According to r²SCAN+rVV10, Rb2TlS2 [Cmc21] has an E_hull of 74 meV atom⁻¹, an energy of cohesion of 2.97 eV/atom, an electronic density of states at the Fermi level N(EF) of 0.15 per eV per atom, an unrenormalised electronic heat capacity coefficient of 1.75 mJ/(mol K²), a ρ of 4.45 g/cc and a ΔEf with SOC of -0.925 eV/atom. According to DFT (r2SCAN), Ir3MgP2 [C2/m] has an E_hull of 61 meV atom⁻¹, an energy of cohesion of 5.54 eV/atom, an electronic density of states at the Fermi level N(EF) of 0.24 per eV per atom, an unrenormalised electronic heat capacity coefficient of 3.42 mJ/(mol K²), a ρ of 12.14 g/cc and a ΔEf with SOC of -0.536 eV/atom. According to r²SCAN+rVV10, amorphous Si76H24 at 2.329 g/cm³ (remark: a learned potential made the glass) has a phonon contribution to the entropy at 300 K of 2.06 k_B per atom and a zero-point energy (ZPE) of 95.5 meV atom⁻¹. According to r²SCAN+rVV10, BaCuPuTe4 [P2_1/m] has an E_hull of 29 meV atom⁻¹, an energy of cohesion of 4.01 eV/atom, an electronic density of states at the Fermi level N(EF) of 0.40 per eV per atom, an unrenormalised electronic heat capacity coefficient of 6.65 mJ/(mol K²), a ρ of 7.30 g/cc and a ΔEf with SOC of -1.124 eV/atom. At the r²SCAN+U level, LiFeSe4O10 [Pnc2] shows a CV,m at 50 K of 58 J/(mol K), a CV,m at 100 K of 142 J/(mol K), a CV,m at 200 K of 250 J/(mol K), a CV,m at 298 K of 306 J/(mol K), a CV,m at 600 K of 368 J/(mol K) and a CV,m at 1000 K of 387 J/(mol K). At the DFT (r2SCAN) level, C2S2ScZr3 [P3m1] shows an E_hull of 21 meV atom⁻¹, an energy of cohesion of 6.82 eV/atom, an electronic density of states at the Fermi level N(EF) of 0.38 per eV per atom, an unrenormalised electronic heat capacity coefficient of 7.20 mJ/(mol K²) and a ρ of 5.46 g/cc. At the PBEsol+DMFT level, Cr2TaW [Fm-3m] shows an electronic specific heat coefficient Cel/T of 6.004 mJ/(mol K²). According to r²SCAN+rVV10, Ba3SnP3 [P21/c] has a phonon entropy at 50 K of 49.0 J/(mol K), a phonon entropy at 100 K of 119.7 J/(mol K), a phonon entropy at 200 K of 219.1 J/(mol K), a phonon entropy at 298 K of 284.2 J/(mol K), a phonon entropy at 600 K of 403.2 J/(mol K) and a phonon entropy at 1000 K of 491.4 J/(mol K). At the PBEsol+DMFT level, HfTi2Se6 [C2/m] (-1.6% biaxial strain in the (001) plane) shows an electronic specific heat coefficient Cel/T of 0.936 mJ/(mol K²). At the DFT (r2SCAN) level, YMg3Pd [P21/m] shows an E_hull of 28 meV atom⁻¹, an energy of cohesion of 3.07 eV/atom, an electronic density of states at the Fermi level N(EF) of 0.46 per eV per atom, an unrenormalised electronic heat capacity coefficient of 5.40 mJ/(mol K²) and a ρ of 3.99 g/cc. According to PBEsol+DMFT, the (001) surface of Ni5SnAs2 [Immm] (5.6 Å film) has an electronic specific heat coefficient Cel/T of 32.680 mJ/(mol K²). At the DFT (r2SCAN) level, AuNb5Ti6 [Immm] shows an E_hull of 88 meV atom⁻¹, an energy of cohesion of 5.35 eV/atom, an electronic density of states at the Fermi level N(EF) of 1.38 per eV per atom, an unrenormalised electronic heat capacity coefficient of 39.0 mJ/(mol K²), a ρ of 7.62 g/cc and a ΔEf with SOC of -0.052 eV/atom. According to PBEsol+DMFT, La3CoGa3Ge2 [P-62m] has an electronic specific heat coefficient Cel/T of 12.186 mJ/(mol K²). At the PBEsol, harmonic level, CsO3Pa [Pm-3m] shows a top-to-bottom frequency ratio of the lowest-lying gap in the PBEsol phonon spectrum (1 when there is no gap) of 1.81, a PBEsol zero-point energy of 43.0 meV atom⁻¹, a S_vib (298 K, PBEsol) of 142.0 J/(mol K) and a wavenumber of the octahedral tilting phonon from DFT-PBEsol (imaginary modes listed as negative) of 168 cm^-1. According to r²SCAN+U, Ba2BiNiO6 [Fm-3m] has an E_hull of 67 meV atom⁻¹, an electronic density of states at the Fermi level N(EF) of 0.18 per eV per atom, an unrenormalised electronic heat capacity coefficient of 4.3 mJ/(mol K²), a ρ of 7.65 g/cc and a ΔEf with SOC of -1.867 eV/atom. At the DFT (r2SCAN) level, Al7Sr2Zn [P-4m2] shows an E_hull of 18 meV atom⁻¹, an energy of cohesion of 3.29 eV/atom, an electronic density of states at the Fermi level N(EF) of 0.21 per eV per atom, an unrenormalised electronic heat capacity coefficient of 5.0 mJ/(mol K²) and a ρ of 3.27 g/cc. At the PBEsol+DMFT level, BaFeRhP2 [I-4m2] (+1% uniaxial strain along [001], other dimensions held) shows an electronic specific heat coefficient Cel/T of 5.565 mJ/(mol K²). According to DFT (r2SCAN), AlCuGeS4 [I-4] has a phonon entropy at 50 K of 17.5 J/(mol K), a phonon entropy at 100 K of 56.7 J/(mol K), a phonon entropy at 200 K of 130.9 J/(mol K), a phonon entropy at 298 K of 187.6 J/(mol K), a phonon entropy at 600 K of 301.0 J/(mol K) and a phonon entropy at 1000 K of 387.8 J/(mol K). According to r²SCAN+rVV10, amorphous Zn77Ge13Si10 oxide (remark: a learned potential made the glass) has a phonon contribution to the entropy at 300 K of 2.59 k_B per atom and a zero-point energy (ZPE) of 67.3 meV atom⁻¹. According to PBEsol+DMFT, a (111) surface slab of In2NTi6 (approximately 10 Å thick, indexed in the unit cell of the ordered structure) has an electronic specific heat coefficient Cel/T of 44.613 mJ/(mol K²). At the DFT (r2SCAN) level, CuGa4Pt2Sr [R-3m] shows an E_hull of 116 meV atom⁻¹, an energy of cohesion of 4.12 eV/atom, an electronic density of states at the Fermi level N(EF) of 0.36 per eV per atom, an unrenormalised electronic heat capacity coefficient of 6.80 mJ/(mol K²), a ρ of 9.34 g/cc and a ΔEf with SOC of -0.555 eV/atom. According to PBEsol+DMFT, AlCNb2 [P6_3/mmc] (in the unit cell of Zr2AlC) has an electronic specific heat coefficient Cel/T of 4.880 mJ/(mol K²). When unstrained AlCNb2 (MAX phase, P63/mmc) is measured, the Sommerfeld coefficient is 6 mJ/(mol K²) (low-temperature heat capacity). According to r²SCAN+rVV10, BaCdS2 [Pnma] has a phonon entropy at 50 K of 26.4 J/(mol K), a phonon entropy at 100 K of 63.6 J/(mol K), a phonon entropy at 200 K of 119.2 J/(mol K), a phonon entropy at 298 K of 155.6 J/(mol K), a phonon entropy at 600 K of 223.6 J/(mol K) and a phonon entropy at 1000 K of 274.0 J/(mol K). According to PBEsol+DMFT, NiPt [Pmma] (at 6 GPa) has an electronic specific heat coefficient Cel/T of 16.508 mJ/(mol K²). Measurements on Pt0.5Ni0.5 (alloy, disordered fcc, Fm-3m) at ambient pressure find a Sommerfeld coefficient of 12.81 mJ/(mol K²) (polycrystal, disordered, low-temperature specific heat).